{"formula": "hexagonal CaGe3Mn", "sg": "P63/mmc, No. 194", "xc": "r²SCAN", "real permittivity ε′ at 633 nm": 7.3, "imaginary permittivity ε″ at 633 nm": 27}
{"formula": "largely disordered LaTl/a-HfSiO4 stack, with 4.5 interfacial O atoms per nm²", "xc": "r²SCAN", "remark": "a learned potential made the glass", "vacuum work function of the electrode cleaved from the insulator [eV]": 2.730}